Simulation summary

1. strontium cyanate (space group R3c, rhombohedral), nitrogen-on-oxygen antisite, site 18b at 0.14 0.43 0.81: HSE06 charge-state transition level (0/+) referenced to the VBM 0.48 eV, charge-state transition level (0/+) under the CBM 4.90 eV, charge-state transition level (−/0) referenced to the VBM 2.44 eV, charge-state transition level (−/0) under the CBM 2.94 eV
2. Ru2Zr (space group P63/mmc, hexagonal): r²SCAN abs. cross section per particle volume (small sphere in water, 400–700 nm) 8.9 μm²/μm³, abs. cross section per particle volume (small sphere in water, 700–1350 nm) 2.6 μm²/μm³